{"compound": "ScTe5", "space_group": "Cmcm", "method": "rev-vdW-DF2", "magnetic moment [μB/formula unit]": 0.00}
{"compound": "GeSiB31As31", "space_group": "R3m", "method": "hybrid DFT (HSE06)", "magnetic moment [μB/formula unit]": 0.00}
{"compound": "BiRuSb14Te24", "space_group": "Cm", "method": "r2SCAN+rVV10", "magnetic moment [μB/formula unit]": 0.00}
{"compound": "CuFe3Ni3", "space_group": "R3m", "method": "DFT (r2SCAN)", "remark": "another spin order may be lower", "magnetic moment [μB/formula unit]": 10.46}
{"compound": "Al4TaV3B2O16", "space_group": "P2/m", "method": "hybrid DFT (HSE06)", "remark": "the magnetic order is undecided", "magnetic moment [μB/formula unit]": 0.00}
{"compound": "AcH2", "space_group": "Fm-3m", "method": "DFT (r2SCAN)", "magnetic moment [μB/formula unit]": 0.00}
{"compound": "CNSCl", "space_group": "P2_1", "method": "r2SCAN+D4", "magnetic moment [μB/formula unit]": 0.00}
{"compound": "hexagonal ZrO", "method": "r2SCAN+rVV10", "magnetic moment [μB/formula unit]": 0.00}
{"compound": "Co5Al2SiB2", "space_group": "P4/mbm", "method": "DFT (r2SCAN)", "magnetic moment [μB/formula unit]": 1.47}
{"compound": "MgIn2S4", "space_group": "Imma", "method": "DFT (r2SCAN)", "magnetic moment [μB/formula unit]": 0.00}
{"compound": "Ca2CuSe3", "space_group": "P4/nmm", "method": "DFT (r2SCAN)", "magnetic moment [μB/formula unit]": 0.00}
{"compound": "GaAl7O12", "space_group": "R-3", "method": "hybrid DFT (HSE06)", "magnetic moment [μB/formula unit]": 0.00}
{"compound": "rhombohedral CaUO4", "method": "DFT (r2SCAN)", "magnetic moment [μB/formula unit]": 0.00}
{"compound": "Li2InGaTe4", "space_group": "Pm", "method": "HSEsol", "magnetic moment [μB/formula unit]": 0.00}
{"compound": "Cu3NbTeSe3", "space_group": "R3m", "method": "DFT (r2SCAN)", "magnetic moment [μB/formula unit]": 0.00}
{"compound": "SrZrSe3", "space_group": "Pnma", "method": "DFT (r2SCAN)", "magnetic moment [μB/formula unit]": 0.00}